First-principles data

In the lab, Cu2MnSnSe4 (I-42m) shows a density of 5.43 g/cm³ (tetragonal, X-ray density). stannite copper manganese tin selenide (I-42m, no. 121) was studied in DFT-r2SCAN, where its formation energy relative to the convex hull equals 12 meV atom⁻¹, its cohesion energy equals 3.54 eV/atom, its ρ_calc equals 5.40 g/cm³ and its ΔHf (incl. SOC) equals -0.489 eV/atom.
A Mg_{Al} center in Al1 Ca3 N3 (P2_1/c, no. 14) (in the growth that favours it most) was studied in r2SCAN with HSE06 band edges, where its defect formation energy of the +2 charge state for EF at the valence band edge equals 0.74 eV, its defect formation energy of the 0 charge state for EF at the valence band edge equals 1.58 eV and its defect formation energy of the -1 charge state for EF at the valence band edge equals 2.30 eV.